1. chalcopyrite copper aluminium disulphide, F replacing S (FS): r2SCAN with HSE06 band edges (remark: further charges may be stable) (−1/+1) CTL above the VBM 2.16 eV, (−1/+1) CTL below the CBM 0.99 eV
2. NaLiCuH3 (P21/m): DFT-r2SCAN formation energy -0.2 eV/atom
3. orthorhombic As3Ba3In (#62): r2SCAN+rVV10 In–As nearest-neighbor distance 2.67 Å, Ba–As nearest-neighbor distance 3.21 Å
4. LiFePb2O6 (R3): DFT-r2SCAN formation energy -1.3 eV/atom
5. MoTeO6 (R-3), Tb on Mo's site: r2SCAN with HSE06 band edges zero-phonon line for electron capture in charge state -2 1.54 eV, lattice relaxation energy for electron capture by the -2 charge state 0.42 eV, average vibrational quantum for electron capture by a centre of charge -2 67 meV, lower limit on the Huang–Rhys factor for electron capture by a center of charge -2 6.4, classical ΔEb for nonradiative electron capture at charge -2 0.73 eV, luminescence band maximum for radiative capture of an electron by the defect with charge -2 1.11 eV
6. trigonal Ag2FrRbTe2 (#164): DFT-PBEsol compression modulus 27 GPa
7. monoclinic NpS6ScSr2 (#14): DFT-r2SCAN unsigned quadrupole coupling constant (QCC) of Sc 6.21 MHz, highest ν_NQR(Sc) 1.30 MHz
8. orthorhombic KNaSiF6 (sodium potassium fluorosilicate) (#62), (0 0 1) facet: band alignment in G0W0 (on r2SCAN's bands) (remark: the crystal distorts in a learned potential) surface quasiparticle ionisation energy (IE) from G_0W_0 11.56 eV, depth of the G0W0 conduction band minimum below the vacuum level at the most stable surface -1.35 eV
9. tetragonal Sb4W5 (#87): DFT-r2SCAN mass density 13 g/cc
10. NaLiTa2S4 (P-3m1): DFT-r2SCAN in-plane electron effective mass m*ab 0.70 m_0, effective electron mass in the c direction 0.42 m_0
11. triclinic C14H24Br3CoN4 (#2): r2SCAN+rVV10 n(N 2p) per atom summed over filled states 3.3, normalized first moment of the occupied N 2p projected density of states about the VBM -5.36 eV, n(H 1s) per atom summed over filled states 0.6, normalized first moment of the occupied H 1s projected density of states about the VBM -5.39 eV, n(Co 3d) per atom summed over filled states 7.4, normalized first moment of the occupied Co 3d projected density of states about the VBM -1.74 eV
12. tetragonal CoPtTi6 (#139): DFT-PBEsol near-Fermi-level density of states (DOS, window half-width ≈ 0.2 eV) 1.198 states/eV per atom
13. monoclinic AuGePd6Sr2 (#12): DFT-r2SCAN unscreened Drude plasma energy 3.67 eV, minimum principal-axis bare plasma energy ħω_p,min 3.16 eV, ħω of the lowest plasmon 9.00 eV, solar absorptance αs (opaque) 46 %, VLT (10 nm film) 24 %, width of the photon-energy range with hyperbolic dispersion 0.00 eV
14. Sc2AlInN4 (Pm): GAM formation energy -0.6 eV/atom
15. sulvanite-type copper niobium sulfide: DFT-r2SCAN high-frequency dielectric constant ε∞ 6.12, ε_ion 0.31, real part of the refractive index 2.47, n_max − n_min 0.000, optical reflectivity at photon energies below Eg 0.180, clamped-ion polarisability 24.8 Å³ per formula unit
16. rhombohedral Nb2O11W2 (#166), two-dimensional crystal, 2 layers thick: r2SCAN+rVV10 conduction band minimum below the vacuum level 6.5 eV
17. rhombohedral AsSn2Te (#160): SG4 near-Fermi-level density of states (DOS, window half-width ≈ 0.4 eV) 0.450 states/eV per atom
18. tetragonal Ba2SeTe (#123): DFT-HSE06 computed minimum direct band gap 1.685 eV
19. trigonal Cl6GeScTl (#149): HSE06+BSE exciton binding energy (lowest direct state) 1.120 eV, photon energy of the first optically allowed exciton resonance 3.171 eV, refractive index at 589 nm including excitonic effects 2.201
20. hexagonal GeNiTi (#189): MACE-MPA-0 (machine-learned potential) C44 105.8 GPa, Poisson's ratio (Hill) 0.295, speed of sound (longitudinal, polycrystalline) 6.049 km s⁻¹, S-wave velocity of the polycrystalline material 3.259 km s⁻¹, θD^el 449.7 K
21. monoclinic C15H12ClN5O (#4): r2SCAN+rVV10 shifted to the HSE06 gap refractive index extrapolated to infinite wavelength 1.84, high-frequency dielectric constant ε∞ 3.39, refractive index at a wavelength of 589 nm 1.91, birefringence Δn at long wavelengths 0.201, birefringence (λ = 589 nm) 0.252, Abbe's number 15
22. monoclinic Au2PtSb2Sn2 (#12): DFT-HSE06 computed Eg^SOC 0.00 eV
23. triclinic Ca2Mg2N6NbTa (#1), superlattice period 2 + 2: PET-MAD-S 1.6 (machine-learned potential) compression modulus 130 GPa
24. monoclinic Ca4LaO(BO3)3 (lanthanum calcium oxoborate) (#8), missing B atom (VB), 4b (0.31, 0.2, 0.76): r2SCAN with HSE06 band edges (remark: further charges may be stable) unpaired electron number in the q = +2 state 1, unpaired electron number in the q = +1 state 0.00, unpaired electron number in the q = -1 state 0.00, unpaired electron number in the q = -3 state 0.00